r2SCAN with HSE06 band edges predicts that the H(i) defect in brannerite-type ZnV2O6 (in the growth regime where the defect forms most readily) has a formation energy at the VBM for charge state +1 of -2.03 eV and a formation energy at the VBM for charge state 0 of 0.41 eV.